Simulation summary

According to r2SCAN, Nb4C3As in P63/mmc has a width of the hyperbolic frequency range of 0.00 eV and a mean imaginary dielectric constant ε₂ due to interband transitions at wavelengths of 800 to 2500 nm of 43.